Computed values

- La16Ga15SbO48 (R-3): hybrid DFT (HSE06) magnetic moment 0.00 μB/formula unit